Calculated properties

Mn1 V3 Zr2 (R-3m) was studied in DFT (r2SCAN), where its convex hull distance ΔE_hull equals 13 meV/atom, its cohesive energy equals 4.84 eV per atom, its electronic DOS g(EF) equals 0.80 per eV per atom, its band value of the electronic specific heat coefficient equals 11.40 mJ/(mol K²) and its crystallographic density Dx equals 6.47 g cm⁻³.
Within DFT (r2SCAN), Al2 Ba5 Sn5 (C2/m) is found to have a convex hull distance ΔE_hull of 102 meV/atom, a cohesive energy of 3.42 eV per atom, an electronic DOS g(EF) of 0.40 per eV per atom, a band value of the electronic specific heat coefficient of 11.2 mJ/(mol K²), a crystallographic density Dx of 5.01 g cm⁻³ and an energy of formation including the spin-orbit interaction of -0.613 eV per atom.
Sb1 Y2 (P4/nmm) was studied in r2SCAN+rVV10, where its convex hull distance ΔE_hull equals 6 meV/atom, its cohesive energy equals 4.81 eV per atom, its electronic DOS g(EF) equals 0.62 per eV per atom, its band value of the electronic specific heat coefficient equals 4.35 mJ/(mol K²), its crystallographic density Dx equals 5.91 g cm⁻³ and its energy of formation including the spin-orbit interaction equals -0.987 eV per atom.
Within DFT (r2SCAN), Ir1 La7 Rh4 (Cm) is found to have a convex hull distance ΔE_hull of 24 meV/atom, a cohesive energy of 5.41 eV per atom, an electronic DOS g(EF) of 0.60 per eV per atom, a band value of the electronic specific heat coefficient of 17.0 mJ/(mol K²), a crystallographic density Dx of 7.83 g cm⁻³ and an energy of formation including the spin-orbit interaction of -0.701 eV per atom.